DFT results

When TlPdCl3 (Cmcm) (transition: Néel) is calculated with r2SCAN linear response, mean field, the mean-field Néel temperature by linear response is 472 K. We ran r2SCAN linear response, mean field on Cs2MnPdCl6 (R-3m) (transition: Néel) and found that its mean-field Néel temperature by linear response is 826 K. We ran r2SCAN linear response, mean field on Sr2NiH2O2 (I4/mmm) and found that its mean-field Néel temperature by linear response is 1191 K. We ran r2SCAN linear response, mean field on GaRuO4 (I41md) (transition: Néel) and found that its mean-field Néel temperature by linear response is 397 K. We ran r2SCAN linear response, mean field on RbMnFeF6 (Pmmm) and found that its mean-field Néel temperature by linear response is 569 K. When BaMnAsH (P4/nmm) (transition: Néel) is calculated with PBE linear response, mean field, the mean-field Néel temperature by linear response is 1163 K. When CuMnWS4 (P-42c) (transition: Néel) is calculated with r2SCAN linear response, mean field, the mean-field Néel temperature by linear response is 489 K. We ran r2SCAN linear response, mean field on CaFeO2Br (P4mm) and found that its mean-field Néel temperature by linear response is 1039 K. When V2(PO4)N (Fdd2) (transition: Néel) is calculated with r2SCAN linear response, the mean-field Néel temperature by linear response is 1052 K, the Curie-Weiss temperature by linear response is 442 K, the magnon bandwidth by linear response is 502 meV and the magnon speed by linear response is 35.3 km/s. We ran r2SCAN linear response, mean field on Ba2AgFeO4 (P4/mmm) and found that its mean-field Néel temperature by linear response is 736 K.